formula & space group & case & functional & lowest energy found relative to the nearest pair (charge 0, 3.08 Å apart) [eV] & lowest energy found relative to the nearest pair (charge 0, 3.64 Å apart) [eV] & lowest energy found relative to the nearest pair (charge 0, 4.37 Å apart) [eV] \\
\hline
wurtzite aluminum nitride & P63mc & Be–S complex (Be_Al–S_N) & DFT-r2SCAN & 1.02 & 1.03 & 0.95 \\